Within r2SCAN, TlCuPaS3 (Cmcm) is found to have a highest spin moment in any atom-centred sphere of 0.92 μ_B. Ti₃CN₂ (Immm, No. 71) was studied in r2SCAN (remark: metallic, and in good metals electrons carry most of the heat), where its electronic contribution to the thermal conductivity at 300 K (Wiedemann–Franz law) equals 47 W/(m K), its bulk modulus divided by modulus of rigidity equals 1.38, its compressional wave velocity equals 10.4 km/s, its transverse wave speed c_T equals 6.29 km/s, its average sound velocity equals 6.95 km/s, its θ_D equals 970 K and its amorphous limit of the lattice thermal conductivity equals 2.8 W/(m K). Within r2SCAN+rVV10 with HSE06 band edges, Teᵢ in Cu₃TaTe₄ (P4̄3m, No. 215) (remark: further charges may be stable) is found to have a (+1/0) thermodynamic transition level above the valence band edge of 0.65 eV and a (+1/0) thermodynamic transition level below the conduction band edge of 1.07 eV. CdHgTe₂ (P3m1, No. 156) (1 + 1 superlattice) was studied in Stillinger-Weber (force field), where its volume per atom equals 33.8 Å³ per atom. P on Hf's site in amorphous HfO2 (mean over sites) was studied in HSE06 (remark: this method failed its lab check; a learned potential made the glass), where its U_eff (q = 0) equals -2.02 eV. Hf₃Ni₄P₄ (Immm, No. 71) was studied in r2SCAN, where its shortest Ni–P distance equals 2.25 angstrom and its shortest Hf–P distance equals 2.62 angstrom. Within r2SCAN, Ca₄PtZn₃ (Pmm2, No. 25) is found to have an electron–phonon coupling constant λ of 0.40, a relative contribution of the three lowest phonon branches to λ of 25 %, a superconducting transition temperature of 0.19 K, an anisotropic superconducting transition temperature of 0.24 K, a superconducting transition temperature from the McMillan formula of 0.23 K and a superconducting transition temperature from the Allen–Dynes formula of 0.23 K. Ta₂Co₃Au₂ (R3̄m, No. 166) was studied in r2SCAN, where its total DOS at the Fermi energy calculated with SOC equals 0.44 per eV per atom. Within PBEsol+SOC, Pt7Cu (Fm-3m) is found to have an electron–phonon coupling constant λ of 0.39, a relative contribution of the three lowest phonon branches to λ of 22 %, a superconducting transition temperature of 0.19 K, an anisotropic superconducting transition temperature of 0.25 K, a superconducting transition temperature from the McMillan formula of 0.22 K and a superconducting transition temperature from the Allen–Dynes formula of 0.22 K. NiAg₈ (I4/mmm, No. 139) was studied in r2SCAN, where its volume per atom equals 16.5 Å³ per atom. the LaSi₂/N-terminated diamond(110) metal-semiconductor junction was studied in r2SCAN with HSE06 band edges (remark: this method failed its lab check), where its barrier height Φ_Bn equals 2.26 eV and its barrier height Φ_Bp equals 3.04 eV. Ag₂BeGeO₄ (I4̄, No. 82) was studied in r2SCAN+SOC (remark: The undoped crystal's own electrons and holes change the coefficient by 10 μV/K or more up to 10¹⁹ per cm³ at 900 K, and the second set's often at heavier doping and lower temperature too. Those values, of which some even have their sign reversed, hang on the gap, and on giving electrons and holes the same relaxation time. r2SCAN usually makes a gap too narrow. HSE06 gives these bands a gap of 2.16 eV), where its undoped electrical conductivity over relaxation time at 600 K equals 0.0011 ×10¹⁸ per Ω m s and its undoped electrical conductivity over relaxation time at 900 K equals 0.046 ×10¹⁸ per Ω m s. Within r2SCAN+rVV10, alpha-AuSe is found to have a shear modulus G of 14.9 GPa, an elastic modulus (E) of 39.4 GPa, a Poisson's ratio (μ) of 0.33, a D_calc of 9.75 g/cc, a bulk modulus of 33.3 GPa and a universal elastic anisotropy (A_U) of 8.5. Within r2SCAN, Hf3Ir2Ga3 (P-62m) is found to have a total DOS at the Fermi energy calculated with SOC of 0.33 per eV per atom. Within r2SCAN, RhSbS₃ (Pnma, No. 62) is found to have an effective mass of holes in the a direction of 0.44 m0, a hole effective mass along b of 0.62 m0 and a m_h* (∥ c) of 1.6 m0. TiO₂(100) [P4₂/mnm]/WC(101̄0) [P6̄m2] was studied in r2SCAN+rVV10 (remark: it rests on a soft mode; an idealized interface; this method failed its lab check), where its inverse interface capacitance 1/C_i (ions relaxed) equals 0.4 m²/F and its ΔEOT in the static (relaxed-ion) limit equals 0.1 angstrom. Within HSE06+D3(BJ), CuS₂TaO₇ (Cmcm, No. 63) is found to have a calculated lowest direct band-gap energy E_dir of 2.282 eV and a median optical excitation energy of 9.240 eV. Oᵢ in MoTeO₆ (R3̄, No. 148) was studied in r2SCAN with HSE06 band edges, where its (+1/0) thermodynamic transition level above the valence band edge equals 2.12 eV and its (+1/0) thermodynamic transition level below the conduction band edge equals 0.75 eV. Within r2SCAN, hexagonal NiSe is found to have a % change in a per 1% change in cell volume of 0.28 and a Δc/c (%) per 1% ΔV/V of 0.45. Within r2SCAN, CrPd9In2 (P4/mmm) is found to have a N(E_F) of 0.77 per eV per atom. PbCdSe₂ (P4̄m2, No. 115) was studied in PBEsol, where its frequency of the lowest Γ-point optical mode (negative values denote imaginary frequencies) equals -27.67 1/cm. Within r2SCAN+rVV10, a-Si–Ba–O (27 at.% Si, 9.5 at.% Ba and 63.5 at.% O) (remark: a learned potential made the glass) is found to have a material density of 3.31 g/cc. Cr₂NiB₂ (Immm, No. 71) (at 600 K) was studied in r2SCAN, where its median mean free path (MFP) of heat-conducting phonons equals 27 nm, its median group velocity of heat-carrying phonons equals 4.6 km/s and its τ_median of heat-conducting phonons equals 5.1 ps. Ba₄AgIn₃ (P4/mmm, No. 123) was studied in r2SCAN, where its net spin moment equals 0.00 μB per atom.